Calculated properties

## inverse spinel Mg2TiO4 (space group Imma)
MACE-MPA-0 (machine-learned potential) results
unit-cell volume (Z = 4): 309.2 Å³

## ordered Mg<sub>0.5</sub>Zn<sub>0.5</sub>S (space group Pmc2<sub>1</sub>, orthorhombic)
HSE06 results
unit-cell volume: 170.1 Å³
number of atoms in the cell: 8
volume per atom: 21.27 Å³

## TaNb5 (space group F-43m)
r²SCAN+SOC results
unit-cell volume: 446.8 Å³
number of formula units Z: 4

## TaGe (space group F-43m, cubic)
LAK results
unit-cell volume (Z = 4): 206.5 Å³

## Sc<sub>5</sub>Sb<sub>4</sub>Te (space group Immm, orthorhombic)
r²SCAN results
unit-cell volume (Z = 2): 508.8 Å³
volume per atom: 25.44 Å³

## Sr<sub>2</sub>SnPbSi (space group Pm, monoclinic)
r²SCAN+SOC results
unit-cell volume: 155.7 Å³
number of formula units Z: 1

## Zr<sub>8</sub>SiC<sub>3</sub> (space group R-3m, rhombohedral)
SevenNet-l3i5 (machine-learned potential) results
unit-cell volume (hexagonal axes): 698.2 Å³
number of atoms in the cell: 36

## ordered Mg<sub>0.5</sub>Zn<sub>0.5</sub>Se (space group Pmn2<sub>1</sub>, orthorhombic)
r²SCAN+rVV10 results
unit-cell volume: 193.5 Å³
number of atoms in the cell: 8
volume per atom: 24.19 Å³

## LuNbO3 (space group Pnma)
r²SCAN results
unit-cell volume (Z = 8): 493.2 Å³
volume per atom: 12.33 Å³

## BiSeI (space group P63mc)
LDA results
unit-cell volume (6 atoms): 195.4 Å³

## Ti2ZrMoSi4 (space group C2/m)
MACE-MPA-0 (machine-learned potential) results
unit-cell volume (Z = 2): 255.2 Å³

## Rb<sub>2</sub>U<sub>2</sub>PuTe<sub>6</sub> (space group C2/m, monoclinic)
r²SCAN+rVV10 results
unit-cell volume (22 atoms): 906.6 Å³
volume per atom: 41.21 Å³

## potassium triniobate (KNb<sub>3</sub>O<sub>8</sub>) (space group Cmcm, orthorhombic)
LAK results
unit-cell volume (Z = 4): 729.6 Å³

## AgCu2PO4 (space group I-42m)
r²SCAN results
unit-cell volume: 188.0 Å³
number of atoms in the cell: 16

## Al<sub>2</sub>In<sub>4</sub>PAs<sub>5</sub> (space group P1, triclinic)
PET-OMAD-S+D3(BJ) (machine-learned potential) results
unit-cell volume: 300.2 Å³
number of formula units Z: 1
volume per atom: 25.02 Å³

## ZrNb<sub>2</sub>WS<sub>8</sub> (space group Pmm2, orthorhombic)
r²SCAN+D3(BJ) results
unit-cell volume (12 atoms): 237.1 Å³